Task: estimate the r²SCAN result for PdPtZn (space group I4mm).
Answer: ε′(633 nm) -7.9 and imaginary dielectric function ε_2(633 nm) 16

Q: What does r²SCAN give for ordered PdIn0.2Al0.8 (space group P4/mmm, #123)?
A: The ω_p is 7.29 eV, the rms band velocity at the Fermi level is 10.2 ×10⁵ m/s, the interconnect figure of merit ρλ is 9.62 ×10⁻¹⁶ Ω m², the lowest Drude plasma frequency is 6.47 eV, the largest intraband plasma frequency is 7.67 eV and the resistivity–mean free path product along the best axis is 8.73 ×10⁻¹⁶ Ω m².

Task: estimate the r²SCAN result for Ba2NiSi3 (space group P-62m, #189).
Answer: electron-phonon coupling strength 0.38, share of the total EPC constant due to the three lowest-frequency phonon branches 11 %, superconducting critical temperature T_c 0.15 K, anisotropic T_c 0.15 K, McMillan superconducting critical temperature 0.18 K and Tc (Allen-Dynes) 0.18 K

Q: What does r²SCAN give for Sr2Ni2GeN (space group Immm)?
A: The mean Bader basin volume V_Bader of Sr is 19.5 Å^3, the mean Bader basin volume V_Bader of Ni is 17.3 Å^3, the mean Bader basin volume V_Bader of Ge is 26.8 Å^3 and the mean Bader basin volume V_Bader of N is 14.4 Å^3.

Task: estimate the r²SCAN result for Rb2Be2Si2O7 (space group Pnn2, #34).
Answer: second-order elastic constant C11 150 GPa, second-order elastic constant C12 37.8 GPa, second-order elastic constant C13 21.3 GPa, second-order elastic constant C22 55.3 GPa, second-order elastic constant C23 35.3 GPa and second-order elastic constant C33 139 GPa

Q: What does HSE06 give for ordered Mg0.25Zn0.75S0.25Te0.75 (space group R3m, #160)?
A: The calculated electronic band gap is 2.10 eV.

Q: What does PBEsol+DMFT at 600 K with a fixed double counting, paramagnetic give for Lu3Ni6Si2 (space group Im-3m, #229)?
A: The DMFT spectral gap in the paramagnetic state is 0.0 eV, the correlation-induced mass enhancement calculated with DMFT is 1.20, the Sommerfeld coefficient γ per formula unit from DMFT is 12.0 mJ/(mol K²), the largest DMFT instantaneous local moment m_inst along the spin quantisation axis is 1.01 μB and the largest screened local moment along one axis from paramagnetic DMFT is 0.06 μB.

Task: estimate the r2SCAN+rVV10 with HSE06 band edges result for R-3m CuCrO2 (1-102) with a P63/mmc Mg (10-11) overlayer (remark: this method failed a lab check: a barrier's change between two metals on one substrate).
Answer: n-type Schottky barrier height 1.50 eV and p-type Schottky barrier height 1.76 eV

Q: What does r²SCAN give for Pd8BiSe2 (space group P-1, #2)?
A: The DOS(E_F) (with SOC) is 0.47 per eV per atom.

Task: estimate the r²SCAN result for La3Ag9Al2 (space group Immm, #71).
Answer: ε_2^inter(0.5 eV) 85, ε_2^inter(0.75 eV) 68, ε_2^inter(1 eV) 49, ε_2^inter(1.25 eV) 33, ε_2^inter(1.5 eV) 23 and ε_2^inter(2 eV) 15

Q: What does r²SCAN give for the 119Sn Mössbauer parameters of Ce3PbSn6 (space group Cmmm, #65)?
A: The ⟨δ⟩ relative to CaSnO3 or SnO2 is 2.28 mm/s.

Task: estimate the r2SCAN+U result for CaV4O8 (space group C2/m, #12).
Answer: nearest-neighbour V–O distance 1.88 Å and nearest-neighbour Ca–O distance 2.38 Å